Computed values

Task: estimate the DFT (r2SCAN) result for the scandium aluminum boride ScAlB4 in Cmmm.
Answer: computed band-gap energy 0.00 eV

Task: estimate the hybrid DFT (HSE06) result for the calcium iridium arsenide CaIr2As2 in P3_221.
Answer: computed band-gap energy 0.67 eV

Q: What does r2SCAN+rVV10 give for Au3InBi2 intermetallic in Cmcm?
A: The computed band-gap energy is 0.00 eV.

Q: What does hybrid DFT (HSE06) give for Ta2VB3O12 in I4_1/amd?
A: The computed band-gap energy is 2.45 eV.

Q: What does DFT (r2SCAN) give for MgHg3Se2Te2 in Cmm2 (remark: doubtful)?
A: The computed band-gap energy is 0.25 eV.

Task: estimate the DFT-LDA result for the (100) surface of Zr2AuGe2 in P4/mbm (3.4 Å film).
Answer: computed band-gap energy 0.00 eV

Experiment gives CaPd2As2 (I4/mmm) a band gap of 0 eV (ThCr2Si2 type, collapsed tetragonal, a metal, no gap).
Q: What does hybrid DFT (HSE06) give for the calcium palladium arsenide CaPd2As2 in I4/mmm?
A: The computed band-gap energy is 0.00 eV.

Task: estimate the hybrid DFT (HSE06) result for Ca4SnBi2 intermetallic in C2/m.
Answer: computed band-gap energy 0.00 eV